orthorhombic CsNbB₂O₆ in Pmn2₁, No. 31 | r2SCAN | total spin moment: 0.00 μB per formula unit
monoclinic Li₃RuO₄ in P2/c, No. 13 | PBE | total spin moment: 0.00 μB per formula unit